Computed values

1. Ti$_4$Ir$_2$Co (R$\bar{3}$m, no. 166): PBEsol+DMFT electronic heat capacity coefficient γ 21.651 mJ/(mol K²)
2. ScPdGa (Pnma), (001) surface, 7.5 Å film: PBEsol+DMFT electronic heat capacity coefficient γ 6.345 mJ/(mol K²)
3. NiGe (P4/nmm), (001) surface, 9.6 Å film: PBEsol+DMFT electronic heat capacity coefficient γ 4.026 mJ/(mol K²)
4. Mo$_2$RhNi (Pmmm, no. 47): PBEsol+DMFT electronic heat capacity coefficient γ 10.080 mJ/(mol K²)
5. ordered ScZr$_{0.75}$Ti$_{0.25}$Co$_2$ (Pm$\bar{3}$m, no. 221): PBEsol+DMFT electronic heat capacity coefficient γ 14.384 mJ/(mol K²)
6. Co$_3$Ni$_3$Sn$_2$ (R3m, no. 160): PBEsol+DMFT electronic heat capacity coefficient γ 26.856 mJ/(mol K²)
7. MoCo (P4/mmm): PBEsol+DMFT electronic heat capacity coefficient γ 3.472 mJ/(mol K²)
8. WVRu6 (P-6m2): PBEsol+DMFT electronic heat capacity coefficient γ 32.504 mJ/(mol K²)
9. WRu$_2$Pt (P4/mmm, no. 123): PBEsol+DMFT electronic heat capacity coefficient γ 4.344 mJ/(mol K²)
10. Cr$_5$Al (Cmmm, no. 65), (100) surface, 8.2 Å thick layer: PBEsol+DMFT electronic heat capacity coefficient γ 34.038 mJ/(mol K²)
11. RuGaGe (F$\bar{4}$3m, no. 216): PBEsol+DMFT electronic heat capacity coefficient γ 4.236 mJ/(mol K²)
12. Y2RhNiAl, (100) film, about 8 Å thick (on the ordered crystal's own axes), with Ga for the outermost Al: PBEsol+DMFT electronic heat capacity coefficient γ 8.600 mJ/(mol K²)